First-principles data

orthorhombic Ga8Ge (space group Fmmm, No. 69) | r2SCAN | principal EFG component Vzz at the Ge site: -6.22 ×10²¹ V/m² | electric field gradient asymmetry η at the germanium nucleus: 0.26 | Ge NQCC (absolute value): 29.5 MHz | highest ν_NQR(Ge): 4.89 MHz
Ni5ZnB2 (space group Immm) | r2SCAN | interband imaginary permittivity ε″ at 0.5 eV: 85 | interband imaginary permittivity ε″ at 0.75 eV: 72 | interband imaginary permittivity ε″ at 1 eV: 45 | interband imaginary permittivity ε″ at 1.25 eV: 32 | interband imaginary permittivity ε″ at 1.5 eV: 25 | interband imaginary permittivity ε″ at 2 eV: 17